r²SCAN gives Pt with Na in solid solution (550 K) a most negative segregation energy of -0.825 eV and an excess volume per solute atom of 0.022 Å^3.